CsSrSbSe4 in P21/m was studied in r2SCAN+rVV10, where its Cs 5p PDOS per atom integrated over occupied states equals 6.0, its barycentre of the filled part of the Cs 5p band referenced to the valence band edge Ev equals -7.78 eV, its Sb 5s PDOS per atom integrated over occupied states equals 1.4, its barycentre of the filled part of the Sb 5s band referenced to the valence band edge Ev equals -10.27 eV, its Sb 5p PDOS per atom integrated over occupied states equals 2.7 and its Se 4p PDOS per atom integrated over occupied states equals 4.8.
Within r²SCAN, the Hf-Zr-Cu-In compound HfZrCuIn in P4mm, No. 99 is found to have an In 5s PDOS per atom integrated over occupied states of 1.0, an EF-referenced center of mass of the occupied In 5s partial DOS of -6.28 eV, an In 5p PDOS per atom integrated over occupied states of 2.3 and an EF-referenced center of mass of the occupied In 5p partial DOS of -3.00 eV.
the Y-Ni-In compound Y₁₁Ni₄In₉ in Cmmm, No. 65 was studied in r²SCAN, where its In 5p PDOS per atom integrated over occupied states equals 2.3 and its EF-referenced center of mass of the occupied In 5p partial DOS equals -2.22 eV.
Within r²SCAN, the Mg-Ir-Ga compound MgIr₂Ga in P4/mmm, No. 123 is found to have an Ir 5d PDOS per atom integrated over occupied states of 8.3, an EF-referenced center of mass of the occupied Ir 5d partial DOS of -2.50 eV, a Ga 4s PDOS per atom integrated over occupied states of 1.1, an EF-referenced center of mass of the occupied Ga 4s partial DOS of -7.65 eV, a Ga 4p PDOS per atom integrated over occupied states of 2.4 and an EF-referenced center of mass of the occupied Ga 4p partial DOS of -4.21 eV.
Within r2SCAN+rVV10, Bi₂Cu₂InO₄Se₂ in I4/mmm, No. 139 is found to have an In 5s PDOS per atom integrated over occupied states of 0.6, an EF-referenced center of mass of the occupied In 5s partial DOS of -6.35 eV, an In 5p PDOS per atom integrated over occupied states of 0.7, an EF-referenced center of mass of the occupied In 5p partial DOS of -4.79 eV, an O 2p PDOS per atom integrated over occupied states of 4.9 and an EF-referenced center of mass of the occupied O 2p partial DOS of -3.90 eV.
Within r²SCAN, FeCo₅Ge₃ (iron cobalt germanide) in P6₃/mcm, No. 193 is found to have a Ge 4p PDOS per atom integrated over occupied states of 3.1 and an EF-referenced center of mass of the occupied Ge 4p partial DOS of -4.73 eV.
Ti₆IrSe₂ (titanium iridium selenide) in P6̄2m, No. 189 was studied in r²SCAN, where its Ti 3d PDOS per atom integrated over occupied states equals 3.0, its EF-referenced center of mass of the occupied Ti 3d partial DOS equals -1.75 eV, its Ir 5d PDOS per atom integrated over occupied states equals 7.9, its EF-referenced center of mass of the occupied Ir 5d partial DOS equals -3.81 eV, its Se 4p PDOS per atom integrated over occupied states equals 4.5 and its EF-referenced center of mass of the occupied Se 4p partial DOS equals -5.86 eV.
the Ba-Pd-In compound BaPd₂In₂ in P4/nmm, No. 129 was studied in r²SCAN, where its Ba 5p PDOS per atom integrated over occupied states equals 5.9, its EF-referenced center of mass of the occupied Ba 5p partial DOS equals -13.63 eV, its Pd 4d PDOS per atom integrated over occupied states equals 9.4, its EF-referenced center of mass of the occupied Pd 4d partial DOS equals -2.89 eV, its In 5s PDOS per atom integrated over occupied states equals 1.4 and its EF-referenced center of mass of the occupied In 5s partial DOS equals -5.46 eV.